Simulation summary

Crystal & Space group & Functional & Result \\
\hline
Hg1 Y1 & Pm$\bar{3}$m, no. 221 & DFT (r2SCAN) & volume of the unit cell (Z = 1) 50.92 Å³ \\
caesium triborate & P2$_{1}$2$_{1}$2$_{1}$, no. 19 & vdW-DF-cx & volume of the unit cell 484.2 Å³; number of formula units Z 4 \\
Al1 Cl6 Li3 & R3, no. 146 & hybrid DFT (HSE06) & volume of the unit cell (hexagonal axes, 30 atoms) 578.7 Å³ \\
Ni4 W1 & I4/m, no. 87 & DFT-PBEsol & volume of the unit cell 112.7 Å³; number of atoms in the cell 10 \\
Al1 In1 Po1 Te4 & I$\bar{4}$, no. 82 & r2SCAN+rVV10 & volume of the unit cell (Z = 2) 473.9 Å³ \\
Ge2 Mg2 N1 P3 & C2, no. 5 & DFT-PBEsol & volume of the unit cell (16 atoms) 299.8 Å³ \\
Al4PAs3 & Cm & rSCAN & volume of the unit cell 355.5 Å³; number of formula units Z 2; volume per atom 22.22 Å³ \\
LaIrO & Cmcm & DFT (r2SCAN) & volume of the unit cell 237.4 Å³; number of formula units Z 4 \\
Mo2ReS4Se2 & Cm & r2SCAN+D3(BJ) & volume of the unit cell (18 atoms) 337.8 Å³ \\
Al1 Ga3 In1 P5 & Imm2, no. 44 & DFT-PBEsol & volume of the unit cell 423.5 Å³; number of formula units Z 2 \\
Cr2 Mn1 Ti1 & F$\bar{4}$3m, no. 216 & hybrid DFT (HSE06) & volume of the unit cell 189.5 Å³; number of atoms in the cell 16 \\
Ti4VGaTe2 & I4/mcm & DFT (r2SCAN) & volume of the unit cell 547.2 Å³; number of atoms in the cell 32 \\
Au1 Cu1 Pd2 Sn2 & P$\bar{3}$m1, no. 164 & DFT (r2SCAN) & volume of the unit cell (6 atoms) 102.8 Å³ \\
YHfAg4 & Cmmm & DFT (r2SCAN) & volume of the unit cell (Z = 2) 236.5 Å³; volume per atom 19.71 Å³ \\
Ba2Hg & I4/mmm & hybrid DFT (HSE06) & volume of the unit cell 279.4 Å³; number of atoms in the cell 6; volume per atom 46.56 Å³ \\
Cl2 F8 Sr1 & I422, no. 97 & DFT (r2SCAN) & volume of the unit cell 350.2 Å³; number of formula units Z 2; volume per atom 15.92 Å³ \\